According to DFT (r2SCAN), Cs$_2$IrTe$_3$O$_{12}$ (space group C2/m, monoclinic) has a formation energy of -1.3 eV/atom. At the r2SCAN+U level, Y$_2$NiCoO$_6$ (space group P2$_1$/c, monoclinic) shows an effective density of valence states at 300 K of 2.8e+19 per cm³, a distance to the next valence band of its spin of 0.00 eV and a distance to the valence top of the other spin of 0.48 eV.